| Formula | Space group | Theory | D_calc [g/cm3] |
|---|---|---|---|
| orthorhombic Co₃Si₄Zr₂ | Cmce | r2SCAN | 6.55 |